Calculated properties

hexagonal Nb₄Al₃ in P6/mmm | HSE12 | unit cell volume (Z = 1) 114.9 Å³ | volume per atom 16.42 Å³